Calculated properties

Within r²SCAN, Y2Ru3Si (R-3m) is found to have a plasma frequency of 2.48 eV, a rms Fermi velocity of 2.26 ×10⁵ m/s, a resistivity times mean free path of 19.3 ×10⁻¹⁶ Ω m², a lowest plasma frequency of 2.22 eV, a highest plasma frequency of 2.60 eV and a resistivity times mean free path along best axis of 17.4 ×10⁻¹⁶ Ω m².
Ca2Pt4AuSi3 (P-4m2) was studied in r²SCAN, where its plasma frequency equals 4.76 eV, its rms Fermi velocity equals 5.67 ×10⁵ m/s, its resistivity times mean free path equals 12.7 ×10⁻¹⁶ Ω m², its lowest plasma frequency equals 3.84 eV, its highest plasma frequency equals 5.16 eV and its resistivity times mean free path along best axis equals 10.5 ×10⁻¹⁶ Ω m².
Within r²SCAN, Mg10Ir19B16 (I-43m) is found to have a plasma frequency of 2.05 eV, a rms Fermi velocity of 2.79 ×10⁵ m/s and a resistivity times mean free path of 35.4 ×10⁻¹⁶ Ω m².
Sc2PtZn (P4/mmm) was studied in r²SCAN, where its plasma frequency equals 4.70 eV, its rms Fermi velocity equals 5.12 ×10⁵ m/s, its resistivity times mean free path equals 12.1 ×10⁻¹⁶ Ω m², its lowest plasma frequency equals 4.36 eV, its highest plasma frequency equals 5.32 eV and its resistivity times mean free path along best axis equals 10.5 ×10⁻¹⁶ Ω m².
Ni6ZnGa5 (Cmmm) was studied in r²SCAN, where its plasma frequency equals 6.71 eV, its rms Fermi velocity equals 6.84 ×10⁵ m/s, its resistivity times mean free path equals 7.69 ×10⁻¹⁶ Ω m², its lowest plasma frequency equals 6.63 eV, its highest plasma frequency equals 6.85 eV and its resistivity times mean free path along best axis equals 7.39 ×10⁻¹⁶ Ω m².
Within r²SCAN, TiPt8Cu2 (C2/m) is found to have a plasma frequency of 2.93 eV, a rms Fermi velocity of 2.45 ×10⁵ m/s, a resistivity times mean free path of 16.4 ×10⁻¹⁶ Ω m², a lowest plasma frequency of 2.69 eV, a highest plasma frequency of 3.12 eV and a resistivity times mean free path along best axis of 13.1 ×10⁻¹⁶ Ω m².
Ba2Sb2As (Immm) was studied in r2SCAN+rVV10, where its plasma frequency equals 3.96 eV, its rms Fermi velocity equals 7.06 ×10⁵ m/s, its resistivity times mean free path equals 24.6 ×10⁻¹⁶ Ω m², its lowest plasma frequency equals 0.59 eV, its highest plasma frequency equals 6.12 eV and its resistivity times mean free path along best axis equals 10.9 ×10⁻¹⁶ Ω m².
Within r²SCAN, Y6Ni2Pt (Immm) is found to have a plasma frequency of 1.58 eV, a rms Fermi velocity of 1.76 ×10⁵ m/s, a resistivity times mean free path of 38.3 ×10⁻¹⁶ Ω m², a lowest plasma frequency of 1.26 eV, a highest plasma frequency of 1.85 eV and a resistivity times mean free path along best axis of 28.5 ×10⁻¹⁶ Ω m².
PdCu2Au2Zn2 (C2/m) was studied in r²SCAN, where its plasma frequency equals 7.51 eV, its rms Fermi velocity equals 10.5 ×10⁵ m/s, its resistivity times mean free path equals 9.37 ×10⁻¹⁶ Ω m², its lowest plasma frequency equals 6.87 eV, its highest plasma frequency equals 8.25 eV and its resistivity times mean free path along best axis equals 7.96 ×10⁻¹⁶ Ω m².
Within r²SCAN, In5Ga2Sn4 (P2/m) is found to have a plasma frequency of 6.51 eV, a rms Fermi velocity of 9.65 ×10⁵ m/s, a resistivity times mean free path of 12.0 ×10⁻¹⁶ Ω m², a lowest plasma frequency of 5.67 eV, a highest plasma frequency of 7.54 eV and a resistivity times mean free path along best axis of 9.33 ×10⁻¹⁶ Ω m².
Y2Au2Zn3 (C2/m) was studied in r²SCAN, where its plasma frequency equals 4.11 eV, its rms Fermi velocity equals 5.51 ×10⁵ m/s, its resistivity times mean free path equals 17.7 ×10⁻¹⁶ Ω m², its lowest plasma frequency equals 3.24 eV, its highest plasma frequency equals 4.87 eV and its resistivity times mean free path along best axis equals 13.5 ×10⁻¹⁶ Ω m².
Within r²SCAN, BiVS2 (P-1) is found to have a plasma frequency of 4.03 eV, a rms Fermi velocity of 7.55 ×10⁵ m/s, a resistivity times mean free path of 27.2 ×10⁻¹⁶ Ω m², a lowest plasma frequency of 0.89 eV, a highest plasma frequency of 5.07 eV and a resistivity times mean free path along best axis of 18.9 ×10⁻¹⁶ Ω m².
TiRh5Zn4 (P4/mmm) was studied in r²SCAN, where its plasma frequency equals 4.98 eV, its rms Fermi velocity equals 5.87 ×10⁵ m/s, its resistivity times mean free path equals 12.0 ×10⁻¹⁶ Ω m², its lowest plasma frequency equals 4.23 eV, its highest plasma frequency equals 5.32 eV and its resistivity times mean free path along best axis equals 10.7 ×10⁻¹⁶ Ω m².
Within r²SCAN, Fe3Co4Al (P4/mmm) is found to have a plasma frequency of 5.64 eV, a rms Fermi velocity of 8.82 ×10⁵ m/s, a resistivity times mean free path of 14.5 ×10⁻¹⁶ Ω m², a lowest plasma frequency of 5.55 eV, a highest plasma frequency of 5.81 eV and a resistivity times mean free path along best axis of 14.4 ×10⁻¹⁶ Ω m².
Within r²SCAN, ScPdCu4 (F-43m) is found to have a plasma frequency of 5.04 eV, a rms Fermi velocity of 4.18 ×10⁵ m/s and a resistivity times mean free path of 10.2 ×10⁻¹⁶ Ω m².
Within r²SCAN, ScIrCuSi2 (I-4m2) is found to have a plasma frequency of 4.50 eV, a rms Fermi velocity of 4.49 ×10⁵ m/s, a resistivity times mean free path of 12.0 ×10⁻¹⁶ Ω m², a lowest plasma frequency of 3.96 eV, a highest plasma frequency of 5.42 eV and a resistivity times mean free path along best axis of 8.29 ×10⁻¹⁶ Ω m².
Zr4RhSi (P4/mcc) was studied in r²SCAN, where its plasma frequency equals 2.67 eV, its rms Fermi velocity equals 2.47 ×10⁵ m/s, its resistivity times mean free path equals 19.5 ×10⁻¹⁶ Ω m², its lowest plasma frequency equals 2.26 eV, its highest plasma frequency equals 3.33 eV and its resistivity times mean free path along best axis equals 13.7 ×10⁻¹⁶ Ω m².
Within r²SCAN, TiTe (P63/mmc) is found to have a plasma frequency of 1.58 eV, a rms Fermi velocity of 2.28 ×10⁵ m/s, a resistivity times mean free path of 49.3 ×10⁻¹⁶ Ω m², a lowest plasma frequency of 1.55 eV, a highest plasma frequency of 1.63 eV and a resistivity times mean free path along best axis of 45.3 ×10⁻¹⁶ Ω m².
Within r²SCAN, MgZrPtZn (F-43m) is found to have a plasma frequency of 3.18 eV, a rms Fermi velocity of 3.58 ×10⁵ m/s and a resistivity times mean free path of 20.7 ×10⁻¹⁶ Ω m².
Within r²SCAN, Hf10NiSnSb4 (I422) is found to have a plasma frequency of 2.20 eV, a rms Fermi velocity of 2.43 ×10⁵ m/s, a resistivity times mean free path of 27.9 ×10⁻¹⁶ Ω m², a lowest plasma frequency of 1.70 eV, a highest plasma frequency of 2.96 eV and a resistivity times mean free path along best axis of 17.5 ×10⁻¹⁶ Ω m².
Ag3Au12In (P-6m2) was studied in r²SCAN, where its plasma frequency equals 6.72 eV, its rms Fermi velocity equals 10.3 ×10⁵ m/s, its resistivity times mean free path equals 11.8 ×10⁻¹⁶ Ω m², its lowest plasma frequency equals 6.72 eV, its highest plasma frequency equals 6.73 eV and its resistivity times mean free path along best axis equals 11.5 ×10⁻¹⁶ Ω m².
Th2Zn17-type Pr2Fe17 (R-3m) was studied in r²SCAN, where its plasma frequency equals 3.13 eV, its rms Fermi velocity equals 2.74 ×10⁵ m/s, its resistivity times mean free path equals 19.2 ×10⁻¹⁶ Ω m², its lowest plasma frequency equals 3.12 eV, its highest plasma frequency equals 3.16 eV and its resistivity times mean free path along best axis equals 18.1 ×10⁻¹⁶ Ω m².
Sc2Rh4Pt2B (I4/mmm) was studied in r²SCAN, where its plasma frequency equals 4.65 eV, its rms Fermi velocity equals 4.06 ×10⁵ m/s, its resistivity times mean free path equals 9.78 ×10⁻¹⁶ Ω m², its lowest plasma frequency equals 4.52 eV, its highest plasma frequency equals 4.72 eV and its resistivity times mean free path along best axis equals 9.48 ×10⁻¹⁶ Ω m².
Within r²SCAN, ZrZn2Si (P4/mmm) is found to have a plasma frequency of 5.92 eV, a rms Fermi velocity of 9.50 ×10⁵ m/s, a resistivity times mean free path of 14.1 ×10⁻¹⁶ Ω m², a lowest plasma frequency of 5.29 eV, a highest plasma frequency of 6.21 eV and a resistivity times mean free path along best axis of 12.9 ×10⁻¹⁶ Ω m².
Within r²SCAN, Nb3Rh (Fm-3m) is found to have a plasma frequency of 4.29 eV, a rms Fermi velocity of 4.51 ×10⁵ m/s and a resistivity times mean free path of 13.1 ×10⁻¹⁶ Ω m².
Within r²SCAN, LaPdGa3 (I-4m2) is found to have a plasma frequency of 4.91 eV, a rms Fermi velocity of 6.98 ×10⁵ m/s, a resistivity times mean free path of 14.9 ×10⁻¹⁶ Ω m², a lowest plasma frequency of 4.72 eV, a highest plasma frequency of 5.26 eV and a resistivity times mean free path along best axis of 12.8 ×10⁻¹⁶ Ω m².
Ti2TaNb2B6 (Cmmm) was studied in r²SCAN, where its plasma frequency equals 3.61 eV, its rms Fermi velocity equals 5.20 ×10⁵ m/s, its resistivity times mean free path equals 20.5 ×10⁻¹⁶ Ω m², its lowest plasma frequency equals 2.97 eV, its highest plasma frequency equals 4.40 eV and its resistivity times mean free path along best axis equals 14.4 ×10⁻¹⁶ Ω m².
Ca4ScIn5 (P4/mmm) was studied in r²SCAN, where its plasma frequency equals 4.69 eV, its rms Fermi velocity equals 7.18 ×10⁵ m/s, its resistivity times mean free path equals 17.1 ×10⁻¹⁶ Ω m², its lowest plasma frequency equals 3.96 eV, its highest plasma frequency equals 5.02 eV and its resistivity times mean free path along best axis equals 15.4 ×10⁻¹⁶ Ω m².
Within r²SCAN, BaRu4Sb12 (Im-3) is found to have a plasma frequency of 1.62 eV, a rms Fermi velocity of 2.84 ×10⁵ m/s and a resistivity times mean free path of 59.1 ×10⁻¹⁶ Ω m².
Nb3Mo2Au (P4/mmm) was studied in r²SCAN, where its plasma frequency equals 4.49 eV, its rms Fermi velocity equals 3.72 ×10⁵ m/s, its resistivity times mean free path equals 10.8 ×10⁻¹⁶ Ω m², its lowest plasma frequency equals 4.20 eV, its highest plasma frequency equals 5.01 eV and its resistivity times mean free path along best axis equals 10.1 ×10⁻¹⁶ Ω m².
Ir3Bi2S2 (C2/m) was studied in r²SCAN, where its plasma frequency equals 2.63 eV, its rms Fermi velocity equals 4.21 ×10⁵ m/s, its resistivity times mean free path equals 32.8 ×10⁻¹⁶ Ω m², its lowest plasma frequency equals 2.35 eV, its highest plasma frequency equals 3.05 eV and its resistivity times mean free path along best axis equals 27.8 ×10⁻¹⁶ Ω m².
Ta5Co (Cmmm) was studied in r²SCAN, where its plasma frequency equals 5.49 eV, its rms Fermi velocity equals 4.60 ×10⁵ m/s, its resistivity times mean free path equals 8.29 ×10⁻¹⁶ Ω m², its lowest plasma frequency equals 4.83 eV, its highest plasma frequency equals 6.44 eV and its resistivity times mean free path along best axis equals 6.09 ×10⁻¹⁶ Ω m².